Simulation summary

Crystal & Space group & Case & Method & Remark & Result & lab value \\
\hline
RbAg3S2 & C2/m & holes & r2SCAN with spin–orbit coupling & The undoped crystal's own electrons and holes change the coefficient by 10 μV/K or more up to 10¹⁸ per cm³ at 600 K and up to 10¹⁹ at 900 K, and the second set's often at heavier doping and lower temperature too. Those values, of which some even have their sign reversed, hang on the gap, and on giving electrons and holes the same relaxation time. r2SCAN usually makes a gap too narrow. HSE06 gives these bands a gap of 1.15 eV & Seebeck coefficient at 300 K (doping 1e+18 per cm³) 577 μV/K; Seebeck coefficient at 300 K (doping 1e+19 per cm³) 380 μV/K; Seebeck coefficient at 300 K (doping 1e+20 per cm³) 193 μV/K; Seebeck coefficient at 300 K (doping 1e+21 per cm³) 54 μV/K & - \\
Ag1 I6 Na1 Sn2 & #146 & - & r2SCAN+rVV10 & - & electrons per atom (filled shells, Ag 4d) 9.9; band centre from the valence band top (filled shells, Ag 4d) -3.39 eV; electrons per atom (filled shells, Sn 5s) 2.0; band centre from the valence band top (filled shells, Sn 5s) -6.01 eV; electrons per atom (filled shells, Sn 5p) 1.7; electrons per atom (filled shells, I 5p) 5.4 & - \\
B2 Co1 Nb2 & #127 & j: 0.0, double counting: fixed, bands: pbesol, kelvin: 600 & PBEsol+DMFT at 600 K with J = 0 eV and a fixed double counting & - & magnetic ions' share of the states at the poorer edge of the gap by DMFT, taken as 0 if there is no gap or a wide band sets it 0.00 % & - \\
C6H6CeNO8S & P-1 & - & r2SCAN+rVV10 & - & distance to the next valence band of its spin 0.00 eV; distance to the valence top of the other spin 2.64 eV & - \\
amorphous Ta82Zr12Ti6 oxide & - & - & r2SCAN with HSE06's shift & a learned potential made the glass & calculated Tauc gap 4.670 eV; refractive index at 633 nm 2.082 & - \\
Na2 Pa1 Te4 Tl1 & #10 & - & r2SCAN+rVV10 & - & energy above hull 33 meV/atom; cohesive energy 3.61 eV/atom; density 6.22 g/cm³; formation energy with spin-orbit coupling -0.917 eV/atom & - \\
TeSe & P1 & - & HSE06 with spin–orbit coupling & - & undoped carriers of each sign (600 K) 5.5e+15 per cm³; undoped carriers of each sign (900 K) 2.5e+17 per cm³ & - \\
Ni1 O6 V2 & #136 & - & r2SCAN+U & - & calculated least direct gap 0.83 eV & - \\
C26H24Br2CoN4O8 & P-1 & - & r2SCAN+rVV10 & - & nearest neighbours (H–O) 0.97 Å; nearest neighbours (N–H) 1.02 Å; nearest neighbours (H–C) 1.08 Å; nearest neighbours (C–O) 1.25 Å; nearest neighbours (N–C) 1.33 Å; nearest neighbours (C–C) 1.39 Å & - \\
H2 Mn1 O6 Pu1 & #8 & - & r2SCAN+U & - & energy above hull 187 meV/atom; density 5.84 g/cm³ & - \\
Bi1 Se4 Y6 & #63 & - & r2SCAN+rVV10 & - & density 6.26 g/cm³; energy above competing phases 4 meV/atom; cohesive energy 5.28 eV/atom; states at Fermi level 0.55 per eV per atom & - \\
Pt1 S1 Te3 Ti1 & #156 & in the unit cell of PtPdTe₃S & HSE06+D3(BJ) & - & net moment 0.1 μB/atom & - \\
BaPdSn3 & Fmm2 & - & r2SCAN & - & lattice constant a 6.983 Å; lattice constant b 7.015 Å; lattice constant c 11.16 Å; density 7.286 g/cm³; mean distance to the nearest neighbour 2.878 Å; mean distance from Pd to its 5 nearest neighbours 2.703 Å & - \\
Cu2 In2 S3 Se1 & #5 & - & HSE06 with spin–orbit coupling & - & undoped conductivity over relaxation time (best conducting, 600 K) 0.00015 ×10¹⁸ per Ω m s; undoped conductivity over relaxation time (best conducting, 900 K) 0.0093 ×10¹⁸ per Ω m s; undoped conductivity over relaxation time (second, 600 K) 0.00014 ×10¹⁸ per Ω m s; undoped conductivity over relaxation time (second, 900 K) 0.0091 ×10¹⁸ per Ω m s; undoped conductivity over relaxation time (third, 600 K) 0.00013 ×10¹⁸ per Ω m s; undoped conductivity over relaxation time (third, 900 K) 0.0085 ×10¹⁸ per Ω m s & - \\
Bi1 Cr1 Ga2 O6 & #15 & - & r2SCAN+U & - & mean spins with what they induce (Cr) 3 μB & - \\
Ga1 Sc1 Sn1 Zn1 & #47 & - & r2SCAN & - & colour CIELAB (L*) 86; colour CIELAB (a*) -2; colour CIELAB (b*) 2; colour CIELAB (C*) 3 & - \\
Y4HfCo5 & P4/mmm & - & r2SCAN & - & sizes of spin moments (with spin-orbit coupling, Y) 0.27 μB & - \\
Cr2 Mg1 O4 & #227 & - & B3LYP & - & spin moment of Cr 2.46 μB & ordered moment 2.63 μB (for Cr, 4.2 K) \\
F1 P1 Ru1 Sr1 & #129 & - & r2SCAN & - & interband ε2 (0.5 eV) 0.02; interband ε2 (0.75 eV) 1.3; interband ε2 (1 eV) 3.1; interband ε2 (1.25 eV) 3.3; interband ε2 (1.5 eV) 4.1; interband ε2 (2 eV) 13 & - \\
Au8 Pd2 Sc1 & #12 & - & r2SCAN & - & states at the Fermi level 0.39 per eV per atom & - \\
Ba1 Bi2 O4 & #12 & bismuth interstitial (Biᵢ) & r2SCAN+rVV10 with HSE06 band edges & further charges may be stable & emission width at 300 K (electron capture at charge +2) 0.49 eV & - \\
Ni1 Pt3 & #44 & - & r2SCAN & - & bulk modulus 237 GPa & - \\
SnTaF6 & Fm-3m & - & vdW-DF-cx & - & density of states within about 0.2 eV of the Fermi level 1.521 states/eV per atom & - \\
CsSmSiS4 & P212121 & - & r2SCAN+rVV10 and r2SCAN & - & largest shear thickness coupling k2 0.0 %; largest clamped film e31f 0.04 C/m²; largest harvesting figure 0.02 GPa & - \\
LaIBr2 & Cmcm & - & r2SCAN+rVV10 & - & electron mass (along b) 1.1 m_e; electron mass (along a) 1.3 m_e; electron mass (along c) 1.6 m_e & - \\
Mg1 Se1 & #223 & - & HSE06 & - & calculated band gap 3.4 eV & Mg1 Se1 (zinc blende, F-43m): band gap 4.05 eV (300 K) \\
Co2 O7 Pd2 & #227 & - & r2SCAN+U & - & mean phonon frequency (Co) 185 cm-1; mean phonon frequency (Pd) 269 cm-1; mean phonon frequency (O) 460 cm-1 & - \\
Ir1 O9 P3 & #2 & iridium monovacancy (VIr), site 1a: 0 0 0 & HSE06 & - & transition level above valence band (-2/-3) 1.77 eV; transition level below conduction band (-2/-3) 2.47 eV & - \\
Cu1 Dy1 Ge2 Ni1 & #119 & - & PBEsol+U+SOC & - & density of states within about 0.2 eV of the Fermi level 0.398 states/eV per atom; largest spin moment on one atom 4.900 μB; largest orbital moment on one atom, in size 2.281 μB & - \\
F1 Lu1 S1 & #166 & (01-12)-oriented surface & r2SCAN & - & surface ionization energy 6.3 eV & - \\
Pd1 S8 Ti4 & #119 & (001)-oriented surface, slab thickness = 9.9 Å & r2SCAN & - & surface energy 0.4 J/m2 & - \\
Mg1 N4 Sr2 W1 & #59 & electrons & HSE06 with spin–orbit coupling & - & Seebeck coefficient at 600 K (doping 1e+18 per cm³) -621 μV/K; Seebeck coefficient at 600 K (doping 1e+19 per cm³) -423 μV/K; Seebeck coefficient at 600 K (doping 1e+20 per cm³) -228 μV/K; Seebeck coefficient at 600 K (doping 1e+21 per cm³) -67 μV/K & - \\